Calculated properties

According to r²SCAN+U, the Mo2OF4 (100) surface (space group Cc, No. 9) (remark: may be polar) has a surface energy σ of 1.14 J/m2.
According to MACE-MPA-0 (machine-learned potential), the ordered GeSe0.5Te0.5 (11-20) surface (space group R3m, No. 160) (slab thickness = 8.2 Å) has a surface energy σ of 0.18 J/m2.
According to r²SCAN+rVV10, the BaHfSbP (001) surface (space group P4/nmm, No. 129) has a surface energy σ of 0.42 J/m2.
According to r²SCAN, the LuCu2O4 (110) surface (space group C2/c, No. 15) (top layer half a layer of Cu, then LuO) has a surface energy σ of 2.07 J/m2.
According to r²SCAN, the K12Ga5Ge7H41 (210) surface (space group Pm, No. 6) has a surface energy σ of 0.13 J/m2.
According to r²SCAN, the ordered In0.125Al0.875N (023) surface (space group Cm, No. 8) has a surface energy σ of 2.24 J/m2.
At the r²SCAN level, the Cd2HgS3 (100) surface (space group Cmc21, No. 36) (slab thickness = 18.6 Å) shows a surface energy σ of 0.41 J/m2.
According to r²SCAN, the Pb2ReTcO6 (101) surface (space group Imma, No. 74) has a surface energy σ of 0.82 J/m2.
According to r²SCAN, the Lu3HfPt4Sn4 (110) surface (space group I-42m, No. 121) has a surface energy σ of 1.43 J/m2.
According to PET-OMAD-S (machine-learned potential), the Y5PtZn4 (101) surface (space group P4/mmm, No. 123) (slab thickness = 3.5 Å) has a surface energy σ of 1.32 J/m2.
At the GGA-PBEsol level, the Zr2CoGa3 (10-10) surface (space group P63/mmc, No. 194) (slab thickness = 9.0 Å) shows a surface energy σ of 1.69 J/m2.
At the r²SCAN+rVV10 level, the La3AuO (100) surface (space group Pm-3m, No. 221) shows a surface energy σ of 0.94 J/m2.